CsTe2Y (R-3m, #166) by HSE06 -> ΔHf -1.61 eV per atom